First-principles data

PbY3B (space group Pm-3m)
functional: PET-OMat-S (machine-learned potential)
unit cell volume (Z = 1): 128.3 Å³
volume per atom: 25.66 Å³

InGaScY3N6 (space group Cm)
functional: MACE-MPA-0 (machine-learned potential)
unit cell volume: 315.3 Å³
number of formula units Z: 2

La5RuAg4 (space group P4/mmm)
functional: r2SCAN meta-GGA
cell volume V (Z = 1): 266.0 Å³
volume per atom: 26.60 Å³

PuLa2Rb3O6 (space group C2/m)
functional: r2SCAN+U
conventional cell volume: 464.9 Å³
number of atoms in the cell: 24
volume per atom: 19.37 Å³

BAsO3 (space group Cc)
functional: r2SCAN meta-GGA
volume of the conventional unit cell: 275.2 Å³
number of formula units Z: 4

PbGe7 (space group P3m1)
functional: PET-OMAD-S (machine-learned potential)
conventional cell volume: 199.1 Å³
number of formula units Z: 1

TaSiN3 (space group Pc)
functional: r2SCAN meta-GGA
unit cell volume: 352.8 Å³
number of formula units Z: 6

AlGe8Sb (space group Pmn21)
functional: r2SCAN+rVV10
unit cell volume: 954.4 Å³
number of formula units Z: 4
volume per atom: 23.86 Å³